DFT results

SrCaZr2O6 [Cmmm] by SevenNet-0+D3(BJ) (machine-learned potential) → cell volume V (20 atoms) 275.6 Å³
Hg2GeSe4 [C2, monoclinic] by PET-OMAD-S (machine-learned potential) → unit-cell volume (Z = 2) 363.5 Å³, volume per atom 25.96 Å³
GaAlO3 [R-3c, rhombohedral] by DFT (PBE) → volume of the conventional unit cell (hexagonal axes) 286.3 Å³, number of atoms in the cell 30, volume per atom 9.544 Å³
Pt7Al [Fm-3m, cubic] by GFN1-xTB (tight binding) → unit-cell volume (Z = 4) 521.6 Å³
Ag3GaSiO5 [Cc, monoclinic] by DFT (r2SCAN) → volume of the conventional unit cell (40 atoms) 538.0 Å³
MgNi3H [Pm-3m, cubic] by DFT (r2SCAN) → volume of the conventional unit cell (Z = 1) 48.65 Å³, volume per atom 9.730 Å³
CsCu3TiSe4 [P21/m, monoclinic] by r2SCAN+rVV10 → cell volume 432.0 Å³, number of formula units Z 2, volume per atom 24.00 Å³
Co4CuAl5 [P4/mmm, tetragonal] by DFT (r2SCAN) → conventional cell volume (10 atoms) 115.7 Å³
Al3InSb4 [P-43m, cubic] by DFT (PBE) → cell volume V 252.4 Å³, number of formula units Z 1
LiYPdGe [F-43m, cubic] by DFT (r2SCAN) → unit-cell volume (16 atoms) 274.1 Å³, volume per atom 17.13 Å³
In2GaAs3 [P3m1] by DFT (PBEsol) → cell volume V 158.1 Å³, number of formula units Z 1, volume per atom 26.35 Å³
NaHf2VF11 [C2/m] by r2SCAN+U → unit cell volume (Z = 2) 430.2 Å³
rutile magnesium difluoride [P42/mnm, tetragonal] by optB88-vdW → unit cell volume (6 atoms) 68.34 Å³
HfZrN2 [P4/mmm, tetragonal] by PET-OMat-S (machine-learned potential) → unit cell volume 47.55 Å³, number of formula units Z 1
CsLu7Se11 [Cmce, orthorhombic] by r2SCANh → volume of the unit cell 4349 Å³, number of atoms in the cell 152
Ni3C [R-3c] by MACE-MPA-0 (machine-learned potential) → cell volume V (hexagonal axes, 24 atoms) 234.6 Å³, volume per atom 9.773 Å³